Calculated properties

GGA-PBEsol gives AlB2-type HfB2 [P6/mmm] a cell volume V of 29.19 Å³ and a number of formula units Z of 1.